crystal, symmetry, theory, remark, formation energy from the elements [eV/atom]
Mg2HgO3, P-1, r2SCAN+rVV10, -, -2.11
orthorhombic Fe14CoNi, No. 65, r²SCAN, -, -0.06
rhombohedral BaPb2Ti2O7, No. 155, r²SCAN, -, -2.62
rhombohedral Hf2IrAl3, No. 166, r²SCAN, -, -0.78
cubic MgY3N, No. 221, PET-MAD-S 1.6 (machine-learned potential), -, -0.86
monoclinic Na17Al5O16, No. 8, r²SCAN, -, -2.17
trigonal Ni2InS3, No. 164, r²SCAN, -, -0.50
orthorhombic TiCrRu4Ir2, No. 65, PBEsol, -, -0.22
trigonal In4Bi, No. 164, MACE-MPA-0 (machine-learned potential), -, 0.02
rhombohedral Eu6RuO12, No. 148, r²SCAN, -, -2.74
monoclinic HfTaPd10, No. 12, mBEEF, doubtful: it includes the strain energy of another functional's geometry, -0.55
Cs2ThI5Cl, I4mm, r2SCAN+rVV10, -, -1.78
orthorhombic BaSrPH, No. 38, r2SCAN+rVV10, -, -1.00
tetragonal YSbO2F2, No. 115, SevenNet-0 (machine-learned potential), -, -2.67
triclinic vanadium dioxyfluoride (VO2F), No. 1, r²SCAN, -, -2.62
orthorhombic zinc tin nitride, No. 33, r2SCAN+rVV10, -, -0.15